First-principles data

According to r²SCAN+U, NiCoV4O12 [P1] has an effective hole mass along a direction 8 degrees from the crystallographic b axis of 3.2 mₑ, a mh* (42° from c) of 12 mₑ and a mh* (37° from c*) of 26 mₑ. At the DFT-r2SCAN level, Rb3K2TlF6 [C2/m] shows a hole mass along the b-axis of 1.7 mₑ and a c-axis hole mass mh,c of 12 mₑ. At the r²SCAN+rVV10 level, RbBaVSe4 [P2_1/m] shows a hole mass along the b-axis of 0.48 mₑ and an a-axis hole effective mass of 2.1 mₑ. At the r²SCAN+U+rVV10 level, Cs2WOCl5 [I4mm] shows a m* of holes parallel to the (001) plane of 10 mₑ and a c-axis hole mass mh,c of 11 mₑ.